With r²SCAN, we obtain for amorphous Y0.7Nb0.3O1.8 on In2AsP (remark: a learned potential made the glass; this method failed its lab check) an insulator density of 4.905 g cm⁻³ and an ε_∞ of the gate dielectric of 4.041. With r²SCAN, we obtain for a-Ti₀.₆La₀.₄O₁.₈ in contact with 4H-SiC (remark: a learned potential made the glass) an insulator density of 4.692 g cm⁻³ and an ε_∞ of the gate dielectric of 4.375.